{"compound": "orthorhombic BaSrTa2O7", "space_group": "#71", "method": "DFT (r2SCAN)", "remark": "without LO-TO splitting", "highest zone-center phonon [cm⁻¹]": 864}
{"compound": "Sr2PdAuSb2", "space_group": "P-6m2", "method": "r2SCAN+rVV10", "volume [Å³ per atom]": 27.4}